DFT results

At the r2SCAN meta-GGA level, ordered Rb0.5Na0.5Li3SiO4 (C2/m, no. 12) shows an elastic constant (C46) of 1.7 GPa.

At the r2SCAN meta-GGA level, ErAgW2O8 (C2/m, no. 12) shows an elastic constant (C11) of 175 GPa, an elastic constant (C12) of 80.7 GPa, an elastic constant (C13) of 90.3 GPa, an elastic constant (C22) of 187 GPa, an elastic constant (C23) of 99.0 GPa and an elastic constant (C33) of 204 GPa.

At the r2SCAN+rVV10 level, indium sesquitelluride (In2Te3) (Cm, no. 8) (remark: elastically unstable) shows an elastic constant (C44) of -4.0 GPa, an elastic constant (C55) of 7.5 GPa, an elastic constant (C66) of 11.1 GPa, an elastic constant (C15) of 9.5 GPa, an elastic constant (C25) of 6.9 GPa and an elastic constant (C35) of 6.1 GPa.

According to r2SCAN+U+rVV10, CaCo2Mn4O12 (P1, no. 1) has an elastic constant (C24) of 0.0 GPa, an elastic constant (C25) of 2.5 GPa, an elastic constant (C26) of 0.1 GPa, an elastic constant (C34) of 0.0 GPa, an elastic constant (C35) of 0.1 GPa and an elastic constant (C36) of 0.5 GPa.

At the r2SCAN+U+rVV10 level, FeOF3 (P-1, no. 2) shows an elastic constant (C45) of -0.2 GPa, an elastic constant (C46) of 0.0 GPa and an elastic constant (C56) of -0.5 GPa.

According to r2SCAN meta-GGA, Pt3SnBi2 (Cmcm, no. 63) has an elastic constant (C44) of 39.4 GPa, an elastic constant (C55) of 33.1 GPa and an elastic constant (C66) of 24.9 GPa.

At the r2SCAN meta-GGA level, Ag2Sc2ZrS6 (P-31m, no. 162) shows an elastic constant (C11) of 134 GPa, an elastic constant (C12) of 45.8 GPa, an elastic constant (C13) of 36.1 GPa, an elastic constant (C33) of 97.0 GPa, an elastic constant (C44) of 7.1 GPa and an elastic constant (C15) of -4.1 GPa.

According to r2SCAN meta-GGA, ordered TiFeRhGa0.5Al0.5 (P-4m2, no. 115) has an elastic constant (C11) of 387 GPa, an elastic constant (C12) of 124 GPa, an elastic constant (C13) of 132 GPa, an elastic constant (C33) of 380 GPa, an elastic constant (C44) of 132 GPa and an elastic constant (C66) of 124 GPa.

According to r2SCAN+U, SrCaMn(PO4)2 (P-1, no. 2) has an elastic constant (C44) of 44.8 GPa, an elastic constant (C55) of 38.6 GPa, an elastic constant (C66) of 29.7 GPa, an elastic constant (C14) of 10.0 GPa, an elastic constant (C15) of 12.1 GPa and an elastic constant (C16) of 4.7 GPa.

At the r2SCAN meta-GGA level, Rh4Zn5Ge (C2/m, no. 12) shows an elastic constant (C44) of 74.1 GPa, an elastic constant (C55) of 39.4 GPa, an elastic constant (C66) of 71.5 GPa, an elastic constant (C15) of 13.2 GPa, an elastic constant (C25) of 3.7 GPa and an elastic constant (C35) of -35.1 GPa.

At the r2SCAN meta-GGA level, MgCu6Zn6 (Immm) shows an elastic constant (C44) of 34.1 GPa, an elastic constant (C55) of 51.0 GPa and an elastic constant (C66) of 41.6 GPa.

According to r2SCAN meta-GGA, YZr2Nb (P4/mmm, no. 123) has an elastic constant (C11) of 127 GPa, an elastic constant (C12) of 46.6 GPa, an elastic constant (C13) of 64.5 GPa, an elastic constant (C33) of 87.2 GPa, an elastic constant (C44) of 29.0 GPa and an elastic constant (C66) of 32.2 GPa.

At the r2SCAN meta-GGA level, TaMnFeAl (F-43m, no. 216) shows an elastic constant (C11) of 197 GPa, an elastic constant (C12) of 127 GPa and an elastic constant (C44) of 115 GPa.

According to r2SCAN meta-GGA, TiNb6Pt (Amm2, no. 38) has an elastic constant (C44) of 35.1 GPa, an elastic constant (C55) of 55.7 GPa and an elastic constant (C66) of 67.1 GPa.

At the r2SCAN+rVV10 level, Sc7NBr12 (R-3) shows an elastic constant (C15) of 0.4 GPa.

At the r2SCAN+rVV10 level, NaRuH2Cl8 (C2/m, no. 12) shows an elastic constant (C46) of -0.6 GPa.

According to r2SCAN meta-GGA, LaPdGa2 (Cmmm) has an elastic constant (C44) of 45.8 GPa, an elastic constant (C55) of 25.8 GPa and an elastic constant (C66) of 51.9 GPa.

According to r2SCAN+rVV10, SiS2 (P21/c) has an elastic constant (C11) of 24.5 GPa, an elastic constant (C12) of 10.6 GPa, an elastic constant (C13) of 2.1 GPa, an elastic constant (C22) of 23.0 GPa, an elastic constant (C23) of 11.6 GPa and an elastic constant (C33) of 57.3 GPa.

At the r2SCAN meta-GGA level, VCrPt6 (P4/mmm, no. 123) shows an elastic constant (C11) of 360 GPa, an elastic constant (C12) of 194 GPa, an elastic constant (C13) of 190 GPa, an elastic constant (C33) of 359 GPa, an elastic constant (C44) of 124 GPa and an elastic constant (C66) of 135 GPa.

At the r2SCAN meta-GGA level, Ti6GaC4 (Cmcm, no. 63) shows an elastic constant (C11) of 400 GPa, an elastic constant (C12) of 115 GPa, an elastic constant (C13) of 106 GPa, an elastic constant (C22) of 373 GPa, an elastic constant (C23) of 107 GPa and an elastic constant (C33) of 350 GPa.

According to r2SCAN meta-GGA, Ti4CoSb2 (I4/mcm, no. 140) has an elastic constant (C11) of 175 GPa, an elastic constant (C12) of 40.9 GPa, an elastic constant (C13) of 54.3 GPa, an elastic constant (C33) of 214 GPa, an elastic constant (C44) of 58.7 GPa and an elastic constant (C66) of 66.8 GPa.

According to r2SCAN meta-GGA, Sc3NiAl3Ge2 (P-62m, no. 189) has an elastic constant (C11) of 191 GPa, an elastic constant (C12) of 61.1 GPa, an elastic constant (C13) of 66.3 GPa, an elastic constant (C33) of 202 GPa and an elastic constant (C44) of 102 GPa.

According to r2SCAN meta-GGA, SrCaHf2O6 (Pmc21) has an elastic constant (C11) of 310 GPa, an elastic constant (C12) of 95.0 GPa, an elastic constant (C13) of 93.4 GPa, an elastic constant (C22) of 281 GPa, an elastic constant (C23) of 120 GPa and an elastic constant (C33) of 298 GPa.

According to r2SCAN meta-GGA, beta-cadmium(II) oxalate has an elastic constant (C11) of 82.6 GPa, an elastic constant (C12) of 38.2 GPa, an elastic constant (C13) of 67.8 GPa, an elastic constant (C22) of 51.3 GPa, an elastic constant (C23) of 32.8 GPa and an elastic constant (C33) of 172 GPa.